DFT results

compound; space group; system; functional; remark; result
Y2RuSnSi; No. 12; -; HSE06 hybrid DFT; -; calculated electronic band gap 0.00 eV
Mg2Ag5Sn2; Amm2; -; r2SCAN meta-GGA; -; "average Bader charge of Mg 1.52 e; average Bader charge of Ag -0.48 e; average Bader charge of Sn -0.32 e"
Sr2TiMoO6; No. 12; -; r²SCAN+U; -; "hull distance 7 meV/atom; D_calc 5.55 g cm⁻³"
BaCa2Si3O9; P-1; Co on Ca's site, site 2i at 0.27 0.22 0.49, in the growth that favours it most; r²SCAN with HSE06 band edges; -; charge-state -1 formation energy (EF at the VB maximum) 5.68 eV
bismuth diselenide; No. 166; -; HSE12s; -; density of states N(E) averaged over approximately EF ± 0.2 eV 0.712 states/eV per atom
Mg6SnO8; No. 225; point defect Cl_O, Wyck. 24e, frac. coords [0.24, 0, 0]; r²SCAN with HSE06 band edges; "further charges may be stable; The perfect crystal gains by a distortion that a defect or a carrier set off in another calculation, so it is probably unstable at 0 K, and these numbers are for the undistorted form"; "number of unpaired electrons in the +1 charge state 0.00; number of unpaired electrons in the 0 charge state 1"
CdTe; -; Na migration by the interstitial mechanism, zinc-blende, charge +1; HSE06 hybrid DFT; this method missed its lab check; activation energy for 3D migration 0.58 eV
Ta4C3; R-3m; -; r2SCAN meta-GGA; -; E_form -0.70 eV/atom
CaTiTa3V2Co2Ru4Sb7; No. 1; -; r2SCAN meta-GGA; -; average volume per atom 19.4 Å³ per atom
skutterudite CeFe4P12; -; point defect S_P, defect formation energy minimized over growth conditions; r²SCAN with HSE06 band edges; further charges may be stable; charge-state +1 formation energy (EF at the VB maximum) 0.60 eV
Ti3InN; No. 221; -2% (001) biaxial strain; r²SCAN+D3(BJ)-ATM+SOC; -; mean in-plane stress σ∥ (positive = tensile) -1.540 GPa
Zr7N8; No. 2; -; r2SCAN meta-GGA; -; "C45 -12.5 GPa; C46 5.4 GPa; C56 3.7 GPa"
RbHC4O4Cl6; No. 15; -; r²SCAN+rVV10; -; "modulus of rigidity (G) 6.7 GPa; Young's modulus 17.4 GPa; transverse contraction ratio 0.30; D_calc 2.37 g cm⁻³; K 14.2 GPa; A^U 1.6"
Li4CaN2; I41/amd; -; r2SCAN meta-GGA; -; Eg (r2SCAN, no SOC) 1.75 eV
Ca2ZrTiSi2O10; P-1; N on O's site, site 2i at 0.39 0.24 0.57, in the growth that favours it most; r²SCAN with HSE06 band edges; -; "charge-state +3 formation energy (EF at the VB maximum) -2.12 eV; charge-state +2 formation energy (EF at the VB maximum) -1.69 eV; charge-state 0 formation energy (EF at the VB maximum) 2.54 eV; charge-state -1 formation energy (EF at the VB maximum) 4.59 eV"
TaMoSi2C4; No. 156; -; r²SCAN+SOC; -; E_form 0.12 eV/atom
NaBeF3; C2/c; -; r2SCAN meta-GGA; -; "zz component of the Be electric-field-gradient tensor in its principal axis system -0.39 ×10²¹ V/m²; electric field gradient asymmetry η at the beryllium nucleus 0.63; abs(CQ) for Be 0.501 MHz; highest NQR transition frequency for Be 0.267 MHz"
Sc2NiB4; No. 72; -; r2SCAN meta-GGA; -; "D_calc 3.543 g cm⁻³; mean nearest-neighbor separation 1.851 Å; unit cell dimension a 7.561 Å; lattice parameter b 9.808 Å; c lattice constant 4.850 Å; average distance from the B site to its first coordination shell 1.550 Å"
Hf3Se4; No. 12; -; HSE06 hybrid DFT; -; calculated electronic band gap 0.00 eV
BaAu10Sb; No. 47; -; r2SCAN meta-GGA; -; "average Bader charge of Ba 1.43 e; average Bader charge of Au -0.18 e; average Bader charge of Sb 0.42 e"
RbK2OCl; P4/mbm; -; MACE-MPA-0+D3(BJ) (machine-learned potential); -; average volume per atom 27.8 Å³ per atom
BiScTe3; R3m; -; r²SCAN+rVV10 and r²SCAN; -; mean energy of the longitudinal polar phonons 16 meV
double perovskite Sr2CaWO6; No. 14; neutral point defect V_O, in the oxygen-rich limit, 4e position at fractional coordinates 0.36, 0.03, 0.27; r2SCAN meta-GGA; -; "E_f (unrelaxed) 6.73 eV; change in total magnetic moment 0.0 μB"
zinc pyroarsenate; No. 15; -; r²SCAN + SOC; -; "spin-orbit-induced spin splitting in the valence band 0.00 meV; k-linear spin-splitting coefficient of the valence band 0.00 eV Å; spin splitting ΔCB 0.00 meV; coefficient α of the linear-in-k spin splitting in the conduction band 0.00 eV Å"
In3O3N; No. 166; -; r2SCAN meta-GGA; -; "Fröhlich coupling constant α for electrons 0.658; conduction-band polaron binding energy 42 meV; polaronic electron mass 0.18 mₑ; Fröhlich coupling constant α for holes 2.19; hole polaron binding energy 143 meV; hole-polaron mass m_pol 3.0 mₑ"
TbPS; No. 62; -; r2SCAN meta-GGA; -; "effective mass of holes in the a direction 1.1 mₑ; hole effective mass along the b axis 1.3 mₑ; c-axis hole mass mh,c 1.5 mₑ"
MgCrF6; No. 149; -; HSE06 hybrid DFT; -; maximum magnitude of the atomic-sphere moment μ(Cr) 1.64 μB
La2Pd3AgGa4; No. 115; -; r2SCAN meta-GGA; -; average volume per atom 20.0 Å³ per atom
SrCuIrO6; C2; -; r²SCAN shifted to the HSE06 gap; -; "calculated absorption onset relative to the band gap 0.05 eV; threshold energy for direct absorption of 10 per micrometer 1.77 eV; direct absorption coefficient at 589 nm 15 per μm; limiting efficiency of a 0.5-micrometre-thick solar cell based on the direct absorption spectrum 27.5 %"
YZr2Zn3; No. 123; -; r2SCAN meta-GGA; -; "C11 128 GPa; C12 77.4 GPa; C13 77.5 GPa; C33 129 GPa; C44 65.0 GPa; C66 65.8 GPa"
cubic antiperovskite Ca3GeO; No. 221; point defect H_i, defect formation energy minimized over growth conditions; r²SCAN with HSE06 band edges; -; "charge-state +1 formation energy (EF at the VB maximum) 1.04 eV; charge-state 0 formation energy (EF at the VB maximum) 1.50 eV; charge-state -1 formation energy (EF at the VB maximum) 1.74 eV"
AgMnF6; No. 2; -; r²SCAN+U; -; "silver 4d occupation number per atom 9.3; band center ε_4d − E_VBM of occupied Ag states -2.19 eV; manganese 3d occupation number per atom 4.6; band center ε_3d − E_VBM of occupied Mn states -4.29 eV; fluorine 2p occupation number per atom 5.6; band center ε_2p − E_VBM of occupied F states -3.08 eV"